Within DFT (r2SCAN), Al<sub>2</sub>Ba<sub>3</sub>Ge<sub>2</sub> [Immm] is found to have an energy above the convex hull of 0.0 meV per atom, a cohesive energy of 3.59 eV per atom, a density of states at the Fermi energy of 0.37 per eV per atom, a γ<sub>band</sub> of 6.16 mJ/(mol K²) and a ρ of 4.51 g/cm3.
Within r2SCAN+rVV10, Zr3TaS8 [R-3m] is found to have an energy above the convex hull of 38 meV per atom, a cohesive energy of 5.85 eV per atom, a density of states at the Fermi energy of 0.33 per eV per atom, a γ<sub>band</sub> of 9.2 mJ/(mol K²), a ρ of 4.42 g/cm3 and an energy of formation including the spin-orbit interaction of -1.611 eV per atom.